Calculated properties

r2SCAN+U run on Ca2YFe3Sn2O12 [P1] finished: nearest neighbours (Fe–O) = 1.86 Å, nearest neighbours (Sn–O) = 1.93 Å, nearest neighbours (Y–O) = 2.31 Å, nearest neighbours (Ca–O) = 2.35 Å
DFT-r2SCAN run on orthorhombic ZnAgCu [Imm2] finished: nearest neighbours (Cu–Zn) = 2.50 Å, nearest neighbours (Cu–Ag) = 2.70 Å
r2SCAN+rVV10 run on triclinic C9H10Br2N2O3 [P-1] finished: nearest neighbours (H–N) = 1.01 Å, nearest neighbours (H–O) = 1.01 Å, nearest neighbours (C–H) = 1.08 Å, nearest neighbours (C–O) = 1.22 Å, nearest neighbours (C–N) = 1.34 Å, nearest neighbours (C–C) = 1.38 Å
DFT-r2SCAN run on monoclinic InAu4Ge [C2/m] finished: nearest neighbours (Au–Ge) = 2.48 Å, nearest neighbours (Au–In) = 2.77 Å